Calculated properties

[r2SCAN+rVV10] CsIn2Sn2Br7 (Imm2): computed direct band gap = 1.53 eV, computed electronic band gap E_g with SOC included = 1.38 eV
[HSE06] delafossite CuInO2 (R-3m): computed direct band gap = 2.64 eV, computed electronic band gap E_g with SOC included = 1.68 eV
[HSE06] MnFeS2 (P-4m2): computed direct band gap = 2.76 eV
[r2SCAN+U] Sr2Cu(AsO4)2 (No. 12): computed direct band gap = 2.61 eV